First-principles data

According to r2SCAN meta-GGA, Ir19Al14Si28 (iridium aluminum silicide) (I4/mmm) has a density of 8.74 g/cm^3, a crystal binding energy relative to isolated atoms of 5.80 eV atom⁻¹ and a total density of states (TDOS) at EF of 0.25 per eV per atom. At the r2SCAN meta-GGA level, the Ca-Ni compound CaNi3 (R-3m) shows a density of 6.33 g/cm^3, an energy relative to competing phases of -4 meV/atom, a crystal binding energy relative to isolated atoms of 4.13 eV atom⁻¹ and a total density of states (TDOS) at EF of 0.69 per eV per atom.